Computed values

Cr2Ga2SeS5 (space group Cm), spins alternating (001) planes by PBEsol+SOC (remark: doubtful: it includes the strain energy of another functional's geometry) → energy relative to the FM-initialized state 12.18 meV per Cr atom